Simulation summary

Mo₄Ti₃ in R3m
functional: MACE-MPA-0 (machine-learned potential)
wavenumber of the lowest-lying optical phonon at the Brillouin zone centre (negative if imaginary): 151.8 cm⁻¹